When ZnMnTi2O6 [No. 146] is calculated with r2SCAN+U, the magnitude of the Mn quadrupole coupling constant is 12.3 MHz and the highest-frequency Mn NQR line is 3.68 MHz.
We ran r2SCAN+rVV10 on CsSbBr6 [No. 12] and found that its magnitude of the Sb quadrupole coupling constant is 35.1 MHz and its highest-frequency Sb NQR line is 10.5 MHz.
We ran r2SCAN+rVV10 on BaAg2BiSb [No. 129] and found that its magnitude of the Bi quadrupole coupling constant is 624 MHz, its highest-frequency Bi NQR line is 104 MHz, its EFG tensor eigenvalue V_zz for Sb is 4.49 ×10²¹ V/m², its antimony electric field gradient (EFG) asymmetry parameter is 0.00, its magnitude of the Sb quadrupole coupling constant is 58.9 MHz and its highest-frequency Sb NQR line is 17.7 MHz.
We ran r²SCAN on PdPtAl [No. 194] and found that its magnitude of the Al quadrupole coupling constant is 9.42 MHz and its highest-frequency Al NQR line is 2.83 MHz.
When YMgInGa [No. 47] is calculated with r²SCAN, the magnitude of the Ga quadrupole coupling constant is 32.0 MHz and the highest-frequency Ga NQR line is 17.5 MHz.
We ran r²SCAN on Sc5HfZr2 [No. 55] and found that its magnitude of the Zr quadrupole coupling constant is 8.41 MHz and its highest-frequency Zr NQR line is 2.51 MHz.
When SrRh2Cu [No. 160] is calculated with r²SCAN, the magnitude of the Cu quadrupole coupling constant is 23.6 MHz and the highest-frequency Cu NQR line is 11.8 MHz.
We ran r²SCAN on CuAl [Pmmn] and found that its magnitude of the Al quadrupole coupling constant is 3.88 MHz and its highest-frequency Al NQR line is 1.11 MHz.
When SrAu3Zn2 [Cmcm] is calculated with r²SCAN, the magnitude of the Zn quadrupole coupling constant is 7.91 MHz and the highest-frequency Zn NQR line is 2.36 MHz.
When BaMgF4 [Cmc21] is calculated with r²SCAN, the magnitude of the Mg quadrupole coupling constant is 5.78 MHz and the highest-frequency Mg NQR line is 1.67 MHz.
When YAg2CuF8 [No. 2] is calculated with r2SCAN+U, the magnitude of the Cu quadrupole coupling constant is 86.4 MHz and the highest-frequency Cu NQR line is 43.3 MHz.
When Tl3Mn2ZrSe6 [No. 12] is calculated with r2SCAN+rVV10, the magnitude of the Zr quadrupole coupling constant is 3.81 MHz and the highest-frequency Zr NQR line is 1.10 MHz.
We ran r²SCAN on BaPd4In2Sn [No. 166] and found that its magnitude of the In quadrupole coupling constant is 187 MHz, its highest-frequency In NQR line is 31.2 MHz, its EFG tensor eigenvalue V_zz for Sn is 2.08 ×10²¹ V/m² and its tin electric field gradient (EFG) asymmetry parameter is 0.00.
We ran r2SCAN+U on BaCoF4 [I4/mcm] and found that its magnitude of the Co quadrupole coupling constant is 57.0 MHz, its highest-frequency Co NQR line is 11.2 MHz, its EFG tensor eigenvalue V_zz for F is 5.90 ×10²¹ V/m² and its fluorine electric field gradient (EFG) asymmetry parameter is 0.32.
When RbGeI3 [No. 19] is calculated with r2SCAN+rVV10, the magnitude of the Ge quadrupole coupling constant is 10.0 MHz and the highest-frequency Ge NQR line is 1.65 MHz.
When Li2MgMnF6 [No. 146] is calculated with r2SCAN+U, the magnitude of the Mn quadrupole coupling constant is 8.86 MHz and the highest-frequency Mn NQR line is 2.66 MHz.
We ran r²SCAN on Ta2Ni2Rh [P4/mbm] and found that its magnitude of the Ni quadrupole coupling constant is 27.9 MHz, its highest-frequency Ni NQR line is 14.1 MHz, its EFG tensor eigenvalue V_zz for Rh is 7.76 ×10²¹ V/m² and its rhodium electric field gradient (EFG) asymmetry parameter is 0.00.
We ran r²SCAN on Rb2KCuF6 [No. 87] and found that its magnitude of the K quadrupole coupling constant is 0.096 MHz, its highest-frequency K NQR line is 0.048 MHz, its EFG tensor eigenvalue V_zz for Cu is 0.084 ×10²¹ V/m², its copper electric field gradient (EFG) asymmetry parameter is 0.01, its magnitude of the Cu quadrupole coupling constant is 0.448 MHz and its highest-frequency Cu NQR line is 0.224 MHz.
When Zr2Pt9Cu [No. 123] is calculated with r²SCAN, the magnitude of the Cu quadrupole coupling constant is 6.25 MHz and the highest-frequency Cu NQR line is 3.12 MHz.
When LaCuSnTeSe2 [No. 63] is calculated with r2SCAN+rVV10, the magnitude of the Cu quadrupole coupling constant is 9.83 MHz, the highest-frequency Cu NQR line is 5.44 MHz, the EFG tensor eigenvalue V_zz for Sn is 2.65 ×10²¹ V/m², the tin electric field gradient (EFG) asymmetry parameter is 0.89, the EFG tensor eigenvalue V_zz for Te is -22.5 ×10²¹ V/m² and the tellurium electric field gradient (EFG) asymmetry parameter is 0.07.
When TiNi2Cu2 [No. 71] is calculated with r²SCAN, the magnitude of the Ni quadrupole coupling constant is 20.2 MHz, the highest-frequency Ni NQR line is 10.1 MHz, the EFG tensor eigenvalue V_zz for Cu is 0.95 ×10²¹ V/m², the copper electric field gradient (EFG) asymmetry parameter is 0.11, the magnitude of the Cu quadrupole coupling constant is 5.06 MHz and the highest-frequency Cu NQR line is 2.54 MHz.
We ran r²SCAN on MnPd9Sb2 [No. 123] and found that its magnitude of the Sb quadrupole coupling constant is 4.80 MHz and its highest-frequency Sb NQR line is 1.44 MHz.
We ran r2SCAN+rVV10 on C12H16Br2CuN4O4 [No. 14] and found that its magnitude of the Br quadrupole coupling constant is 37.6 MHz and its highest-frequency Br NQR line is 20.1 MHz.
When ZnNi2TeO6 [Pnnm] is calculated with r2SCAN+U, the magnitude of the Ni quadrupole coupling constant is 3.84 MHz, the highest-frequency Ni NQR line is 1.96 MHz, the EFG tensor eigenvalue V_zz for Te is 12.9 ×10²¹ V/m² and the tellurium electric field gradient (EFG) asymmetry parameter is 0.13.
When MnTa2Se5 [Cmcm] is calculated with r2SCAN+rVV10, the magnitude of the Ta quadrupole coupling constant is 1018 MHz and the highest-frequency Ta NQR line is 217 MHz.
We ran r²SCAN on LaPt2CuGa [No. 119] and found that its magnitude of the Cu quadrupole coupling constant is 1.74 MHz, its highest-frequency Cu NQR line is 0.868 MHz, its EFG tensor eigenvalue V_zz for Ga is -2.03 ×10²¹ V/m², its gallium electric field gradient (EFG) asymmetry parameter is 0.00, its magnitude of the Ga quadrupole coupling constant is 8.41 MHz and its highest-frequency Ga NQR line is 4.20 MHz.
We ran r²SCAN on MgTiRh [No. 129] and found that its magnitude of the Ti quadrupole coupling constant is 12.3 MHz, its highest-frequency Ti NQR line is 2.64 MHz, its EFG tensor eigenvalue V_zz for Rh is -4.98 ×10²¹ V/m² and its rhodium electric field gradient (EFG) asymmetry parameter is 0.00.
When CaBiSc2O6 [No. 146] is calculated with r²SCAN, the magnitude of the Bi quadrupole coupling constant is 51.0 MHz and the highest-frequency Bi NQR line is 8.50 MHz.
We ran r²SCAN on NaLi2RhH6 [P-3m1] and found that its magnitude of the Li quadrupole coupling constant is 0.180 MHz, its highest-frequency Li NQR line is 0.090 MHz, its EFG tensor eigenvalue V_zz for Rh is 4.67 ×10²¹ V/m², its rhodium electric field gradient (EFG) asymmetry parameter is 0.00, its EFG tensor eigenvalue V_zz for H is 1.03 ×10²¹ V/m² and its hydrogen electric field gradient (EFG) asymmetry parameter is 0.32.
We ran r2SCAN+U+rVV10 on Cu(AsF6)2 [P-1] and found that its magnitude of the As quadrupole coupling constant is 30.7 MHz and its highest-frequency As NQR line is 15.7 MHz.
When Ba2ScGeS5 [Cmc21] is calculated with r2SCAN+rVV10, the magnitude of the Ge quadrupole coupling constant is 38.2 MHz and the highest-frequency Ge NQR line is 6.15 MHz.
When C2H10Cl4CuN2 [No. 14] is calculated with r2SCAN+rVV10, the magnitude of the Cu quadrupole coupling constant is 55.4 MHz, the highest-frequency Cu NQR line is 27.7 MHz, the EFG tensor eigenvalue V_zz for C is 3.73 ×10²¹ V/m² and the carbon electric field gradient (EFG) asymmetry parameter is 0.40.